Computed values

According to DFT (r2SCAN), Hg₄Ag₅ (#139) has a cell volume of 352.3 Å³ and a number of formula units Z of 2.
According to PET-OMat-S (machine-learned potential), Zn₆SeTe₅ (#156) has a cell volume of 342.9 Å³ and a number of formula units Z of 1.
At the MACE-MPA-0 (machine-learned potential) level, VOs2Al (Fm-3m) shows a cell volume of 217.9 Å³ and a number of formula units Z of 4.
At the WC level, orthorhombic iron diselenide shows a cell volume of 98.16 Å³ and a number of formula units Z of 2.
At the CHGNet 0.3.0 (machine-learned potential) level, Na2CoNiO4 (P-3m1) shows a cell volume (8 atoms) of 84.46 Å³ and a volume per atom of 10.56 Å³.
At the HSEsol level, Heusler Co2FeIn (Fm-3m) shows a cell volume (Z = 4) of 217.3 Å³.
According to DFT (r2SCAN), Cs₃Ta₅O₁₄ (#157) has a cell volume (Z = 1) of 422.2 Å³ and a volume per atom of 19.19 Å³.
According to PET-OMAD-S (machine-learned potential), InAl₄As₃P₂ (#44) has a cell volume (20 atoms) of 456.3 Å³.
At the PET-MAD-S 1.6 (machine-learned potential) level, CsCl-type lanthanum antimonide shows a cell volume (Z = 1) of 63.67 Å³.
According to DFT (LDA), SnGe6Pb (P3m1) has a cell volume (Z = 1) of 204.1 Å³ and a volume per atom of 25.52 Å³.
At the DFT (r2SCAN) level, Na4WO5 (C2/m) shows a cell volume of 474.8 Å³ and a number of atoms in the cell of 40.
At the rev-vdW-DF2 level, Zr₃TeS₅ (#157) shows a cell volume of 218.2 Å³ and a number of formula units Z of 1.
According to DFT (r2SCAN), Mg₂SiSe₄ (#82) has a cell volume (14 atoms) of 358.4 Å³.
At the DFT (PBEsol) level, LaTiAlGe₂ (#119) shows a cell volume of 197.3 Å³ and a number of atoms in the cell of 10.
According to DFT (PBE), CoPtMnNi (#99) has a cell volume of 50.27 Å³ and a number of atoms in the cell of 4.
According to PET-MAD-S 1.6 (machine-learned potential), CsZnTlH₄ (#107) has a cell volume of 233.7 Å³ and a number of formula units Z of 2.